Formula; Space group; Theory; Result
NaPd4P2; No. 65; r²SCAN; "unscreened plasma energy of free electrons 4.17 eV; least unscreened plasma energy over polarisations 3.74 eV; lowest plasmon 14.06 eV; plasmonic quality −ε1/ε2 at 633 nm 0.36; sunlight absorbed by an opaque piece 39 %; daylight through a 10 nm film 29 %"
LaMg2GaSi; I4mm; r²SCAN; "unscreened plasma energy of free electrons 3.66 eV; least unscreened plasma energy over polarisations 3.22 eV; lowest plasmon 13.03 eV; sunlight absorbed by an opaque piece 44 %; daylight through a 10 nm film 25 %; width of hyperbolic range 0.00 eV"
Sc2Fe3Ru; No. 166; r²SCAN; "unscreened plasma energy of free electrons 3.36 eV; least unscreened plasma energy over polarisations 3.06 eV; lowest plasmon 9.35 eV; plasmonic quality −ε1/ε2 at 633 nm 0.27; sunlight absorbed by an opaque piece 40 %; daylight through a 10 nm film 21 %"
Mg2Ag5Al3; No. 12; r²SCAN; "unscreened plasma energy of free electrons 6.15 eV; least unscreened plasma energy over polarisations 5.39 eV; lowest plasmon 11.61 eV; plasmonic quality −ε1/ε2 at 633 nm 0.52; sunlight absorbed by an opaque piece 27 %; daylight through a 10 nm film 18 %"
Sc5Rh6In; No. 71; r²SCAN; "unscreened plasma energy of free electrons 3.24 eV; least unscreened plasma energy over polarisations 3.07 eV; lowest plasmon 11.94 eV; plasmonic quality −ε1/ε2 at 633 nm 0.38; sunlight absorbed by an opaque piece 43 %; daylight through a 10 nm film 41 %"
SrCaZnSi3; No. 69; r²SCAN; "unscreened plasma energy of free electrons 3.42 eV; least unscreened plasma energy over polarisations 2.26 eV; lowest plasmon 13.39 eV; sunlight absorbed by an opaque piece 58 %; daylight through a 10 nm film 50 %; width of hyperbolic range 0.00 eV"
La2RuCuZn; P21/m; r²SCAN; "unscreened plasma energy of free electrons 2.84 eV; least unscreened plasma energy over polarisations 2.03 eV; lowest plasmon 12.05 eV; plasmonic quality −ε1/ε2 at 633 nm 0.12; sunlight absorbed by an opaque piece 39 %; daylight through a 10 nm film 20 %"
TmZrSb; No. 139; r²SCAN; "unscreened plasma energy of free electrons 3.46 eV; least unscreened plasma energy over polarisations 2.75 eV; lowest plasmon 16.35 eV; sunlight absorbed by an opaque piece 50 %; daylight through a 10 nm film 33 %; width of hyperbolic range 0.00 eV"
Zr3RuCu2; No. 123; r²SCAN; "unscreened plasma energy of free electrons 3.79 eV; least unscreened plasma energy over polarisations 2.58 eV; lowest plasmon 13.90 eV; plasmonic quality −ε1/ε2 at 633 nm 0.14; sunlight absorbed by an opaque piece 43 %; daylight through a 10 nm film 28 %"
La2Cu3Zn4Ga; No. 115; r²SCAN; "unscreened plasma energy of free electrons 3.71 eV; least unscreened plasma energy over polarisations 2.52 eV; lowest plasmon 12.62 eV; plasmonic quality −ε1/ε2 at 633 nm 0.70; sunlight absorbed by an opaque piece 32 %; daylight through a 10 nm film 30 %"
Ba4SrAl5Sn; P-6m2; r²SCAN; "unscreened plasma energy of free electrons 2.22 eV; least unscreened plasma energy over polarisations 1.81 eV; lowest plasmon 10.18 eV; sunlight absorbed by an opaque piece 48 %; daylight through a 10 nm film 26 %; width of hyperbolic range 0.00 eV"
ScPdPtIn; No. 216; r²SCAN; "unscreened plasma energy of free electrons 5.97 eV; lowest plasmon 12.36 eV; plasmonic quality −ε1/ε2 at 633 nm 0.84; sunlight absorbed by an opaque piece 37 %; daylight through a 10 nm film 53 %; mean interband ε2 from 800 to 2500 nm 31"
Sr3Ni2Ir7; No. 166; r²SCAN; "unscreened plasma energy of free electrons 3.41 eV; least unscreened plasma energy over polarisations 2.67 eV; lowest plasmon 22.17 eV; plasmonic quality −ε1/ε2 at 633 nm 0.30; sunlight absorbed by an opaque piece 32 %; daylight through a 10 nm film 14 %"
FePd4Au3; P4/mmm; r²SCAN; "unscreened plasma energy of free electrons 5.70 eV; least unscreened plasma energy over polarisations 5.18 eV; plasmonic quality −ε1/ε2 at 633 nm 0.56; sunlight absorbed by an opaque piece 33 %; daylight through a 10 nm film 27 %; width of hyperbolic range 0.00 eV"
Zr2TaAg; No. 47; r²SCAN; "unscreened plasma energy of free electrons 4.42 eV; least unscreened plasma energy over polarisations 3.71 eV; lowest plasmon 13.68 eV; plasmonic quality −ε1/ε2 at 633 nm 0.15; sunlight absorbed by an opaque piece 38 %; daylight through a 10 nm film 20 %"
Ca2RhPt3Sn4; P-4m2; r²SCAN; "unscreened plasma energy of free electrons 4.06 eV; least unscreened plasma energy over polarisations 2.13 eV; lowest plasmon 13.10 eV; plasmonic quality −ε1/ε2 at 633 nm 0.67; sunlight absorbed by an opaque piece 38 %; daylight through a 10 nm film 36 %"
La3Pt4Ga2; No. 12; r²SCAN; "unscreened plasma energy of free electrons 3.47 eV; least unscreened plasma energy over polarisations 2.61 eV; lowest plasmon 12.29 eV; plasmonic quality −ε1/ε2 at 633 nm 0.25; sunlight absorbed by an opaque piece 43 %; daylight through a 10 nm film 34 %"
ScAgSb2; P4/nmm; r²SCAN; "unscreened plasma energy of free electrons 4.57 eV; least unscreened plasma energy over polarisations 2.41 eV; lowest plasmon 14.76 eV; sunlight absorbed by an opaque piece 42 %; daylight through a 10 nm film 22 %; width of hyperbolic range 0.22 eV"
ZrFe4Cu; No. 216; r²SCAN; "unscreened plasma energy of free electrons 3.25 eV; lowest plasmon 10.75 eV; plasmonic quality −ε1/ε2 at 633 nm 0.20; sunlight absorbed by an opaque piece 38 %; daylight through a 10 nm film 21 %; mean interband ε2 from 800 to 2500 nm 57"
ordered Ba0.5Sr0.5Cu; No. 186; r²SCAN+rVV10; "unscreened plasma energy of free electrons 2.88 eV; lowest plasmon 7.07 eV; plasmonic quality −ε1/ε2 at 633 nm 1.4; sunlight absorbed by an opaque piece 37 %; daylight through a 10 nm film 52 %; width of hyperbolic range 0.00 eV"
Ti5Ru4Cu; No. 123; r²SCAN; "unscreened plasma energy of free electrons 3.62 eV; least unscreened plasma energy over polarisations 2.96 eV; lowest plasmon 11.57 eV; sunlight absorbed by an opaque piece 44 %; daylight through a 10 nm film 14 %; width of hyperbolic range 0.00 eV"
Sr2Ni5Sn4; C2/m; r²SCAN; "unscreened plasma energy of free electrons 3.35 eV; least unscreened plasma energy over polarisations 2.38 eV; lowest plasmon 13.04 eV; plasmonic quality −ε1/ε2 at 633 nm 0.32; sunlight absorbed by an opaque piece 45 %; daylight through a 10 nm film 40 %"
Sc2Pd2Au; No. 127; r²SCAN; "unscreened plasma energy of free electrons 4.02 eV; least unscreened plasma energy over polarisations 3.90 eV; lowest plasmon 10.84 eV; plasmonic quality −ε1/ε2 at 633 nm 0.12; sunlight absorbed by an opaque piece 42 %; daylight through a 10 nm film 36 %"
Y2NiPt3In2; No. 156; r²SCAN; "unscreened plasma energy of free electrons 4.47 eV; least unscreened plasma energy over polarisations 3.69 eV; lowest plasmon 12.51 eV; plasmonic quality −ε1/ε2 at 633 nm 0.49; sunlight absorbed by an opaque piece 39 %; daylight through a 10 nm film 35 %"